Calculated properties

r²SCAN+rVV10 gives Cs₄Ga₃BTe₈ [Cc] an elongation of the equilibrium shape of 1.01.